Simulation summary

Calculations on Nb3TiC4 (space group Cmmm) with r²SCAN, for the best-conducting or the mean polarisation (remark: above a zero of ε1 at 1.80 eV that is too damped to count) yield an Epl of the lowest plasmon mode (best-conducting or average polarization) of 23.44 eV.
With r2SCAN meta-GGA, we obtain for Hf5C4Se (space group R-3m) a density of 12.17 g cm⁻³, a mean nearest-neighbour distance of 2.324 Å, a lattice parameter a of 3.353 Å, a unit-cell parameter c of 42.85 Å and a mean bond length between the Se site and its 6 nearest neighbours of 2.793 Å.
With r²SCAN+rVV10, we obtain for the (131) surface of CNS2F5 (space group P-1) a surface energy σ of 0.13 J m⁻².
With r²SCAN+rVV10, we obtain for AlFeSb6 (space group C2/m) a computed SOC-corrected band gap of 0.00 eV.
With r2SCAN meta-GGA, we obtain for SnScAuS3 (space group Cmcm) (evaluated at temperature T = 300 K) a frequency below which phonons contribute 50% of κL of 67 cm-1 and a frequency below which phonons contribute 90% of κL of 212 cm-1.
Calculations on Th6Mn23-type Fe23Yb6 with r2SCAN meta-GGA yield an average Yb Bader charge of 1.23 e and an average Fe Bader charge of -0.32 e.
Calculations on VBiSrO5 (space group P-1) (evaluated at temperature T = 600 K) with r2SCAN meta-GGA yield an a-axis phonon thermal conductivity κph of 1.5 W m-1 K-1, a κL along b of 1.3 W m-1 K-1 and a κ_lat (c axis) of 1.6 W m-1 K-1.
With r2SCAN meta-GGA, we obtain for ZnCu2Pd4 (space group P1) a 4d-projected electron count per Pd site in the occupied bands of 9.5, an occupied Pd 4d band centre relative to EF of -2.53 eV, a 3d-projected electron count per Cu site in the occupied bands of 9.8, an occupied Cu 3d band centre relative to EF of -2.45 eV, a 3d-projected electron count per Zn site in the occupied bands of 10 and an occupied Zn 3d band centre relative to EF of -7.09 eV.
With r2SCAN meta-GGA, we obtain for Au2Pd3Ti (space group Cmmm) a stiffness matrix element C44 of 80.6 GPa, a stiffness matrix element C55 of 97.2 GPa and a stiffness matrix element C66 of 67.1 GPa.
Calculations on Mn3W2Si (space group P6_3/mmc) with r2SCAN meta-GGA yield a mean atomic volume of 12.7 A^3/atom.
Calculations on γ′-Cu3Al(021) grown on hexagonal silicon nitride (10-10) with r²SCAN+rVV10 (remark: this method failed a lab check: work of separation) yield a separation work of 2.10 J m⁻².
With r²SCAN+U, we obtain for Fe3As2O16 (space group P1) a smallest oxygen–oxygen separation d_min of 1.20 Å, a shortest As–O distance of 1.67 Å and a shortest Fe–O distance of 1.86 Å.